Computed values

r²SCAN+SOC gives the Ga(Cd) defect in ordered Mg₀.₇₅Cd₀.₂₅O (Cmmm, #65) (1 of 4 replaced) a substitution energy of 0.65 eV.

MS1 gives the Al(Sn) defect (site 1 of 3) in Sn₄In₃AgBa₂ (C222, #21) (1 of 12 replaced) (remark: doubtful: it includes the strain energy of another functional's geometry) a substitution energy of 0.17 eV.

MACE-MPA-0+D3(BJ) (machine-learned potential) gives Te substituting for Ga (site 1 of 2) in monoclinic Ga2S3 (Cc) (1 in 24) a substitution energy of 2.80 eV.

r2SCAN gives the In(Pd) defect (site 1 of 4) in Ag₂Pd₉Nb (P4/mmm, #123) (1 of 18 replaced) a substitution energy of 0.41 eV.

PBEsol predicts that the Sc(Cd) defect in SnCdP₂ chalcopyrite (1 of 8 replaced) has a substitution energy of -0.87 eV.

LDA gives the Os(Fe) defect in FeTiO₄ (I-4m2, #119) (1 of 5 replaced) (remark: doubtful: it includes the strain energy of another functional's geometry) a substitution energy of 0.54 eV.

LDA gives the Mo(Ti) defect (next to 4 C and 2 N) in ordered Hf₀.₅Ti₁.₅CN (P4/mmm, #123) (1 of 12 replaced) (remark: doubtful: it includes the strain energy of another functional's geometry) a substitution energy of 2.13 eV.

PET-OMat-S (machine-learned potential) gives As substituting for Ge (3-fold site) in La2Pt2Ge3 (P21/m) (1 in 12) a substitution energy of -0.32 eV.

PBEsol predicts that Cd substituting for Au in YAu4 (C2/m) (1 in 24) has a substitution energy of 0.15 eV.

PBEsol predicts that the S(Br) defect in Rb₂SeBr₄ (I4/mmm, #139) (1 of 16 replaced) has a substitution energy of 1.43 eV.

SevenNet-0 (machine-learned potential) predicts that Mg substituting for Hf (4-fold site) in Hf3Ge2 (P4/mbm) (1 in 18) has a substitution energy of 0.81 eV.

PET-OMat-S (machine-learned potential) gives the Sn(Ga) defect in GaZnCu₂Y₄ (R-3m, #166) (1 of 4 replaced) a substitution energy of -0.16 eV.